First-principles data

When ScHfPd4Si2 [Amm2] is calculated with DFT-r2SCAN, the unit-cell volume is 253.3 Å³ and the number of formula units Z is 2.
When Al$_3$Ni$_2$CoZr$_3$ [P$\bar{6}$2m] is calculated with r2SCAN+rVV10, the unit cell volume is 140.9 Å³, the number of atoms in the cell is 9 and the volume per atom is 15.66 Å³.
When SrCaZn2Cl8 [I-4] is calculated with DFT-PBEsol, the unit-cell volume is 567.2 Å³ and the number of atoms in the cell is 24.
When AlZnCu$_2$Sr [Imm2] is calculated with DFT-r2SCAN, the unit cell volume is 189.3 Å³ and the number of formula units Z is 2.
We ran r2SCAN+rVV10 on C14H18Cl2N2Pd [P-1] and found that its unit cell volume (37 atoms) is 357.4 Å³.
We ran DFT-PBEsol on RhIrGe$_4$ [P4/mmm] and found that its unit cell volume (Z = 1) is 102.1 Å³ and its volume per atom is 17.01 Å³.
When La2Rh3Ga [R-3m] is calculated with DFT-r2SCAN, the unit cell volume (hexagonal axes) is 343.1 Å³ and the number of atoms in the cell is 18.
We ran DFT-PBEsol on Zr$_4$Mg$_3$N$_7$ [I4/mmm] and found that its volume of the conventional unit cell (Z = 2) is 316.1 Å³.
We ran r2SCAN+rVV10 on AgNi$_3$As$_3$ [P3m1] and found that its unit-cell volume is 105.8 Å³ and its number of atoms in the cell is 7.
We ran DFT-PBEsol on GaCdAg$_6$ [P4/mmm] and found that its cell volume is 134.9 Å³ and its number of atoms in the cell is 8.
When Pt$_2$Co [P$\bar{6}$2m] is calculated with DFT-PBEsol, the cell volume V (9 atoms) is 123.8 Å³.
We ran DFT-PBEsol on IrCo2NiAl4 [R-3m] and found that its unit cell volume (hexagonal axes) is 289.1 Å³ and its number of atoms in the cell is 24.
When Ti8CN7 [Fm-3m] is calculated with DFT-r2SCAN, the unit cell volume is 611.2 Å³, the number of atoms in the cell is 64 and the volume per atom is 9.550 Å³.
We ran DFT-r2SCAN on Sn$_2$ZnCoO$_6$ [R3] and found that its unit-cell volume (hexagonal axes) is 341.2 Å³ and its number of atoms in the cell is 30.
When GaAlSb2 [R3m] is calculated with LAK, the unit cell volume (hexagonal axes, 12 atoms) is 369.1 Å³ and the volume per atom is 30.76 Å³.
When Sr$_2$NCl [R$\bar{3}$m] is calculated with DFT (LDA), the unit-cell volume (hexagonal axes, 12 atoms) is 257.6 Å³.